DFT results

When K1 Na3 O12 Pa4 (Im3̄, #204) is calculated with r²SCAN, the theoretical direct band gap with SOC is 3.01 eV.

We ran r2SCAN+rVV10 on I4 K2 Sn1 (Cmmm, #65) and found that its theoretical direct band gap with SOC is 2.76 eV.

When Cd1 Na2 S2 Se2 Sn1 (C2, #5) is calculated with r2SCAN+rVV10, the theoretical direct band gap with SOC is 1.89 eV.

We ran r2SCAN+rVV10 on Ba1 Bi1 Na1 (P6̄2m, #189) and found that its theoretical direct band gap with SOC is 0.51 eV.

When Ba2 Ge1 Se2 Te2 (P2₁/m, #11) is calculated with r2SCAN+rVV10, the theoretical direct band gap with SOC is 1.00 eV.

When F6 K1 Pb1 Rb1 (P3̄1c, #163) is calculated with r²SCAN, the theoretical direct band gap with SOC is 4.60 eV.

We ran r2SCAN+rVV10 on As6 Sr3 Th2 Zr1 (C2/m, #12) and found that its theoretical direct band gap with SOC is 0.61 eV.

When Cl7 In2 Sn2 Tl1 (C2/m, #12) is calculated with r2SCAN+rVV10, the theoretical direct band gap with SOC is 2.59 eV.

When Ca3 Pb1 Te4 (Cmmm, #65) is calculated with r2SCAN+rVV10, the theoretical direct band gap with SOC is 1.99 eV.

When paraelectric lithium metatantalate is calculated with r²SCAN, the theoretical direct band gap with SOC is 3.69 eV. As measured, LiTaO3 (R3c) has a smallest direct gap of 4.9 eV (298 K).

When S5 Tl3 (P1̄, #2) is calculated with r2SCAN+rVV10, the theoretical direct band gap with SOC is 1.10 eV.

We ran r²SCAN on Ge2 O6 Sn1 (C2/c, #15) and found that its theoretical direct band gap with SOC is 3.16 eV.

We ran r2SCAN+rVV10 on I8 In2 Li1 Rb1 (P3̄, #147) and found that its theoretical direct band gap with SOC is 2.54 eV.

When Cs2 Cu2 Hf1 S4 (C2/m, #12) is calculated with r²SCAN, the theoretical direct band gap with SOC is 0.34 eV.

When Ac1 K3 O8 P2 (P2₁/m, #11) is calculated with r²SCAN, the theoretical direct band gap with SOC is 5.68 eV.

When F6 Na2 Sb1 Tl1 (R3, #146) is calculated with r²SCAN, the theoretical direct band gap with SOC is 4.50 eV.